Calculations on CaYIr2Ge4 in Immm with r2SCAN yield a real dielectric function ε$_{1}$(633 nm) of 2.9 and an imaginary relative permittivity (2nk) at 633 nm of 15.
With r2SCAN, we obtain for Sc3Co2Ni in P4/mmm a real dielectric function ε$_{1}$(633 nm) of 2.6 and an imaginary relative permittivity (2nk) at 633 nm of 13.